Q: What does PBEsol give for Ni (space group Fm-3m)?
A: The cell volume V is 41.49 Å³, the number of atoms in the cell is 4 and the volume per atom is 10.37 Å³.

Q: What does r²SCAN give for Pd<sub>3</sub>Pt (space group I4/mmm, #139)?
A: The cell volume (8 atoms) is 120.2 Å³.

Task: estimate the r²SCAN result for ScUHf<sub>2</sub>N<sub>4</sub> (space group R3m, #160).
Answer: volume of the unit cell (hexagonal axes) 294.7 Å³ and number of atoms in the cell 24

Task: estimate the r²SCAN result for TcAg<sub>2</sub>Zn (space group P-3m1, #164).
Answer: conventional cell volume 497.9 Å³ and number of atoms in the cell 32